[r²SCAN] tetragonal Nb-Mo compound Nb3Mo2 [No. 139]: cell volume (Z = 2) = 169.3 Å³, volume per atom = 16.93 Å³
[PET-OMat-S (machine-learned potential)] cubic Hf-Co-Mg compound Hf2CoMg [No. 216]: unit cell volume (Z = 4) = 287.3 Å³
[GGA-PBE] monoclinic Rh-Al compound Rh3Al4 [No. 8]: unit cell volume = 213.1 Å³, number of formula units Z = 2
[r²SCAN] rhombohedral vanadium molybdenum boride VMoB4 [No. 166]: cell volume (hexagonal axes) = 303.5 Å³, number of formula units Z = 6